Computed values

InAl3As2Sb2 (R3m), neutral Sb-on-In antisite, 32-atom cell / DFT (LDA) / computed electronic gap between occupied and empty levels 0.000 eV
Cd<sub>2</sub>MgS<sub>2</sub>Se (No. 44), As<sub>Se</sub>, on 1 of 5 sublattice sites / DFT-r2SCAN / computed electronic gap between occupied and empty levels 0.585 eV
GeI<sub>2</sub>SeSr<sub>4</sub> (No. 10), V<sub>Ge</sub><sup>0</sup>, 32-atom simulation cell / DFT-HSE06 / computed electronic gap between occupied and empty levels 0.000 eV